crystal; symmetry; case; functional; remark; result
Al2CS; I-42d; electrons; r²SCAN with spin–orbit coupling; -; "Seebeck coefficient α for a doping density of 1e+18/cm³ at 600 K -452 uV/K; Seebeck coefficient α for a doping density of 1e+19/cm³ at 600 K -259 uV/K; Seebeck coefficient α for a doping density of 1e+20/cm³ at 600 K -114 uV/K"
Rh2Si on Si(001), with segregated Zn; -; -; r²SCAN with HSE06 band edges; this method failed its lab check; "barrier height Φ_Bn 0.62 eV; barrier height Φ_Bp 0.50 eV"
CrRb₂Br₆; Fm-3m, cubic; -; r²SCAN+U+rVV10; -; average volume per atom 30 Å³/atom
CrZrSi; I4/mmm, tetragonal; -; r²SCAN; -; "shortest Cr–Si distance 2.58 Å; shortest Zr–Si distance 2.75 Å"
ZrCuRbSe₂S; Cmcm, orthorhombic; -; r²SCAN; -; splitting of the top two valence bands 0.28 eV
Fe₆NbTi₅; Immm, orthorhombic; -; r²SCAN; -; magnetization M 0.3 μB per atom
BaZrV2O8; P-3m1; -; r²SCAN; -; "conduction-band effective mass parallel to the ab plane 1.0 m₀; electron effective mass along the c axis 3.5 m₀"
InSn2Se3; I4/mmm; -; r²SCAN+rVV10; -; mean imaginary dielectric constant ε₂ due to interband transitions at wavelengths of 800 to 2500 nm 20